ScMn6As4 [P-6m2, hexagonal] by r²SCAN => energy above the hull (EAH) 59 meV per atom, cohesion energy 3.70 eV per atom, DOS(E_F) 0.47 per eV per atom, bare Sommerfeld coefficient 12.1 mJ/(mol K²), density ρ 6.28 g/cc
LaRhAl4 [Pmma, orthorhombic] by r²SCAN => energy above the hull (EAH) 22 meV per atom, cohesion energy 4.69 eV per atom, DOS(E_F) 0.22 per eV per atom, bare Sommerfeld coefficient 3.12 mJ/(mol K²), density ρ 5.06 g/cc
ScTi5In2 [Amm2, orthorhombic] by r²SCAN => energy above the hull (EAH) 39 meV per atom, cohesion energy 4.23 eV per atom, DOS(E_F) 0.60 per eV per atom, bare Sommerfeld coefficient 11.36 mJ/(mol K²), density ρ 5.49 g/cc
La2Cu3AuGe4 [P-4m2, tetragonal] by r²SCAN => energy above the hull (EAH) 25 meV per atom, cohesion energy 4.43 eV per atom, DOS(E_F) 0.33 per eV per atom, bare Sommerfeld coefficient 7.7 mJ/(mol K²), density ρ 8.44 g/cc, spin-orbit-corrected formation energy per atom -0.593 eV per atom
Zr2Zn2C [R-3m, rhombohedral] by r²SCAN => energy above the hull (EAH) 185 meV per atom, cohesion energy 4.83 eV per atom, DOS(E_F) 0.29 per eV per atom, bare Sommerfeld coefficient 3.45 mJ/(mol K²), density ρ 6.53 g/cc
TiNbAuGa [Pmmm, orthorhombic] by r²SCAN => energy above the hull (EAH) 84 meV per atom, cohesion energy 4.74 eV per atom, DOS(E_F) 0.53 per eV per atom, bare Sommerfeld coefficient 5.04 mJ/(mol K²), density ρ 10.26 g/cc, spin-orbit-corrected formation energy per atom -0.419 eV per atom
D03 Cu3Sn by r²SCAN => energy above the hull (EAH) 89 meV per atom, cohesion energy 3.65 eV per atom, DOS(E_F) 0.20 per eV per atom, bare Sommerfeld coefficient 1.92 mJ/(mol K²), density ρ 9.13 g/cc, spin-orbit-corrected formation energy per atom 0.091 eV per atom; vs lab value: Cu3Sn (orthorhombic Cu3Ti type, Pmmn): density 8.9 g/cm³, formation enthalpy -32.8 kJ/mol
Ba2InBiSb [P21/m] by r²SCAN+rVV10 => energy above the hull (EAH) 55 meV per atom, cohesion energy 3.43 eV per atom, DOS(E_F) 0.18 per eV per atom, bare Sommerfeld coefficient 2.10 mJ/(mol K²), density ρ 6.11 g/cc, spin-orbit-corrected formation energy per atom -0.940 eV per atom
Hf3Se [Cmcm, orthorhombic] by r²SCAN => energy above the hull (EAH) 64 meV per atom, cohesion energy 6.04 eV per atom, DOS(E_F) 0.55 per eV per atom, bare Sommerfeld coefficient 5.16 mJ/(mol K²), density ρ 12.76 g/cc, spin-orbit-corrected formation energy per atom -0.635 eV per atom
Ni6GaGe [Fm-3m] by r²SCAN => energy above the hull (EAH) 1 meV per atom, cohesion energy 4.59 eV per atom, DOS(E_F) 0.63 per eV per atom, bare Sommerfeld coefficient 11.84 mJ/(mol K²), density ρ 9.29 g/cc
Mg3Pd2Ag2 [C2/m, monoclinic] by r²SCAN => energy above the hull (EAH) 35 meV per atom, cohesion energy 3.17 eV per atom, DOS(E_F) 0.27 per eV per atom, bare Sommerfeld coefficient 4.48 mJ/(mol K²), density ρ 7.16 g/cc
Hf6MnRu5 [Immm, orthorhombic] by r²SCAN => energy above the hull (EAH) 19 meV per atom, cohesion energy 6.80 eV per atom, DOS(E_F) 0.20 per eV per atom, bare Sommerfeld coefficient 5.8 mJ/(mol K²), density ρ 13.57 g/cc, spin-orbit-corrected formation energy per atom -0.735 eV per atom
MgHfZn6 [Amm2, orthorhombic] by r²SCAN => energy above the hull (EAH) 51 meV per atom, cohesion energy 2.26 eV per atom, DOS(E_F) 0.31 per eV per atom, bare Sommerfeld coefficient 5.76 mJ/(mol K²), density ρ 7.84 g/cc, spin-orbit-corrected formation energy per atom -0.145 eV per atom
Sr5In4Sn [P4/mmm] by r²SCAN => energy above the hull (EAH) 75 meV per atom, cohesion energy 2.75 eV per atom, DOS(E_F) 0.51 per eV per atom, bare Sommerfeld coefficient 11.9 mJ/(mol K²), density ρ 5.06 g/cc, spin-orbit-corrected formation energy per atom -0.568 eV per atom
TiNi5Al2 [I4/mmm, tetragonal] by r²SCAN => energy above the hull (EAH) 43 meV per atom, cohesion energy 4.92 eV per atom, DOS(E_F) 0.34 per eV per atom, bare Sommerfeld coefficient 6.48 mJ/(mol K²), density ρ 7.07 g/cc
LaYPd5Ge2 [P4/mmm, tetragonal] by r²SCAN => energy above the hull (EAH) 62 meV per atom, cohesion energy 4.86 eV per atom, DOS(E_F) 0.37 per eV per atom, bare Sommerfeld coefficient 7.83 mJ/(mol K²), density ρ 9.06 g/cc
Ti8C3ON3 [R-3m, rhombohedral] by r²SCAN => energy above the hull (EAH) 75 meV per atom, cohesion energy 6.74 eV per atom, DOS(E_F) 0.58 per eV per atom, bare Sommerfeld coefficient 20.4 mJ/(mol K²), density ρ 5.11 g/cc
Mg2Rh9Ir [P4/mmm, tetragonal] by r²SCAN => energy above the hull (EAH) 64 meV per atom, cohesion energy 5.10 eV per atom, DOS(E_F) 1.02 per eV per atom, bare Sommerfeld coefficient 28.8 mJ/(mol K²), density ρ 11.46 g/cc, spin-orbit-corrected formation energy per atom -0.145 eV per atom
Ca2AuBi [P4/mmm, tetragonal] by r²SCAN+rVV10 => energy above the hull (EAH) 123 meV per atom, cohesion energy 3.54 eV per atom, DOS(E_F) 0.37 per eV per atom, bare Sommerfeld coefficient 3.48 mJ/(mol K²), density ρ 7.65 g/cc, spin-orbit-corrected formation energy per atom -0.839 eV per atom
TaFeZn [R-3m, rhombohedral] by r²SCAN => energy above the hull (EAH) 17 meV per atom, cohesion energy 4.80 eV per atom, DOS(E_F) 0.48 per eV per atom, bare Sommerfeld coefficient 3.39 mJ/(mol K²), density ρ 12.04 g/cc, spin-orbit-corrected formation energy per atom -0.107 eV per atom
Eu4As2O [I4/mmm] by r²SCAN+rVV10 => energy above the hull (EAH) 3 meV per atom, cohesion energy 4.55 eV per atom, DOS(E_F) 0.09 per eV per atom, bare Sommerfeld coefficient 1.47 mJ/(mol K²), density ρ 7.32 g/cc
La2Pd3AuSn2 [P3m1, trigonal] by r²SCAN => energy above the hull (EAH) 44 meV per atom, cohesion energy 4.60 eV per atom, DOS(E_F) 0.56 per eV per atom, bare Sommerfeld coefficient 10.48 mJ/(mol K²), density ρ 9.47 g/cc, spin-orbit-corrected formation energy per atom -0.841 eV per atom
Co4PtAl5 [P4/mmm] by r²SCAN => energy above the hull (EAH) 29 meV per atom, cohesion energy 4.88 eV per atom, DOS(E_F) 0.26 per eV per atom, bare Sommerfeld coefficient 6.1 mJ/(mol K²), density ρ 7.80 g/cc, spin-orbit-corrected formation energy per atom -0.618 eV per atom
Hf3ZrC4 [Pm-3m] by r²SCAN => energy above the hull (EAH) 4 meV per atom, cohesion energy 7.97 eV per atom, DOS(E_F) 0.12 per eV per atom, bare Sommerfeld coefficient 2.24 mJ/(mol K²), density ρ 11.08 g/cc, spin-orbit-corrected formation energy per atom -1.062 eV per atom